First-principles data

At the r2SCAN+D4 level, Li2O in P42/mnm shows a cell volume V of 55.56 Å³, a number of atoms in the cell of 6 and a volume per atom of 9.259 Å³.
At the r²SCAN level, Ge2RuO6 in Pbcn shows a cell volume V of 346.0 Å³ and a number of atoms in the cell of 36.
At the r²SCAN level, GdBiCo$_2$O$_6$ in Pmc2$_1$ shows a cell volume V of 215.4 Å³, a number of formula units Z of 2 and a volume per atom of 10.77 Å³.
According to r²SCAN, InGaO$_3$ in C2/m has a cell volume V of 230.5 Å³ and a number of atoms in the cell of 20.
According to DFT-LDA, TiO2 in P42/nmc has a cell volume V of 55.78 Å³ and a number of atoms in the cell of 6.
According to PBEsol+D3, NaCl-type sodium iodide has a cell volume V of 251.5 Å³ and a number of formula units Z of 4.
According to revTPSS, Ti$_2$GeSi$_3$ in Pmmn has a cell volume V (12 atoms) of 171.8 Å³.
According to HSE, Ta3ZrVN5 in P3m1 has a cell volume V (Z = 1) of 104.9 Å³.
According to GGA-PBEsol, W4Ir4In3Ga in P-43m has a cell volume V (12 atoms) of 219.7 Å³ and a volume per atom of 18.31 Å³.
At the r²SCAN level, Ba2SnSbO6 in Fm-3m shows a cell volume V (Z = 4) of 588.0 Å³.
At the MEAM (force field) level, Al$_3$Co in Pm$\bar{3}$m shows a cell volume V of 55.24 Å³ and a number of atoms in the cell of 4.
According to DFT-LDA, Ti$_2$GaAl in Pmm2 has a cell volume V of 179.9 Å³ and a number of formula units Z of 3.
According to r²SCAN, Cr$_2$B$_3$ in Cmcm has a cell volume V of 159.2 Å³ and a number of formula units Z of 4.
According to SevenNet-l3i5 (machine-learned potential), α-cristobalite SiO2 in P41212 has a cell volume V (12 atoms) of 184.9 Å³.
According to r²SCAN, MgBeB$_2$O$_5$ in P2$_1$/c has a cell volume V of 331.9 Å³ and a number of formula units Z of 4.
At the AM05 level, hcp platinum shows a cell volume V (2 atoms) of 30.05 Å³.
At the r2SCAN+rVV10 level, Ba-122 (BaFe$_2$As$_2$) in I4/mmm shows a cell volume V of 211.3 Å³ and a number of atoms in the cell of 10.
According to MACE-MPA-0 (machine-learned potential), KO$_4$I in I4$_1$/a has a cell volume V (24 atoms) of 455.4 Å³.
According to r²SCAN, Sr2Pd4In3Sn in P-4m2 has a cell volume V of 234.6 Å³, a number of formula units Z of 1 and a volume per atom of 23.46 Å³.
According to r²SCAN, Pt4Bi3Sb5 in P1 has a cell volume V of 288.2 Å³ and a number of atoms in the cell of 12.
According to GGA-PBEsol, CaIrFeGe2 in I-4m2 has a cell volume V of 169.0 Å³, a number of atoms in the cell of 10 and a volume per atom of 16.90 Å³.
According to HSE, SrPb$_4$Se$_5$ in Immm has a cell volume V of 594.5 Å³, a number of formula units Z of 2 and a volume per atom of 29.72 Å³.
According to r2SCAN+SOC, W$_2$CGe in R3m has a cell volume V (hexagonal axes, Z = 3) of 158.5 Å³.
At the MACE-MPA-0 (machine-learned potential) level, GaAl2As3 in I-4m2 shows a cell volume V of 281.9 Å³ and a number of atoms in the cell of 12.